Task: estimate the LDA result for ZnAsP (space group P3m1).
Answer: unit cell volume 50.41 Å³ and number of atoms in the cell 3

Q: What does r2SCAN give for AcIr<sub>3</sub>B<sub>2</sub> (space group C2/m)?
A: The cell volume V is 391.4 Å³ and the number of formula units Z is 4.

Task: estimate the r2SCAN result for Cu<sub>3</sub>Te<sub>2</sub> (space group Cmcm).
Answer: conventional cell volume 376.8 Å³, number of atoms in the cell 20 and volume per atom 18.84 Å³

Q: What does r2SCAN give for MgZn<sub>2</sub>O<sub>3</sub> (space group Cmc2<sub>1</sub>)?
A: The conventional cell volume (24 atoms) is 283.4 Å³.